First-principles data

Ag₃Br₈Np in R3̄m by HSE06 => calculated gap of one spin 3.39 eV
Ba3ScSn2O9 in P-3m1 by HSE06 => calculated gap of one spin 4.73 eV
Cu2MnS3 in Cmc21 by HSE06 => calculated gap of one spin 3.21 eV
O₁₄Sr₅V₃ in P6₃/m by HSE06 => calculated gap of one spin 5.39 eV
Ag₆Cl₁₂Mn in R3̄ by HSE06 => calculated gap of one spin 4.54 eV
Ca₂O₇Rh₂ in Fd3̄m by HSE06 => calculated gap of one spin 2.99 eV
Cr₂FeIrO₈ in Cmmm by HSE06 => calculated gap of one spin 2.93 eV
Ag₃CdCl₆ in P2₁/c by HSE06 => calculated gap of one spin 3.29 eV
CaMn₄Se₈ in R3̄m by HSE06 => calculated gap of one spin 2.13 eV
Rb3Ag2CrCl9 in P-3m1 by HSE06 => calculated gap of one spin 2.31 eV